First-principles data

Calculations on C4H9Li2MoNO9 (C2/m) with r2SCAN+U+rVV10 yield an electron effective mass of 30.00 m_e. With PBEsol, we obtain for CaMg2S3 (P-3m1) an electron effective mass of 0.47 m_e. With PBEsol, we obtain for La2OTeS (Ima2) an electron effective mass of 0.40 m_e. Calculations on Ba2ErInS5 (Cmc21) with r2SCAN+rVV10 yield an electron effective mass of 0.35 m_e. With r2SCAN+rVV10, we obtain for C20H14Br4N6O6 (P-1) an electron effective mass of 35.00 m_e. Calculations on Na3O8P2Sc (C2/m) with r²SCAN yield an electron effective mass of 4.10 m_e. With HLE17, we obtain for BiCs2S3SeY (Pm) an electron effective mass of 0.51 m_e. With r2SCAN+rVV10, we obtain for Cs3Tb2Br9 (R-3c) an electron effective mass of 3.70 m_e.